{"compound": "MgHf4Ru5", "space_group": "P4/mmm, no. 123", "method": "DFT (r2SCAN)", "⟨q_Bader⟩(Mg) [e]": 1.57, "⟨q_Bader⟩(Hf) [e]": 1.56, "⟨q_Bader⟩(Ru) [e]": -1.56}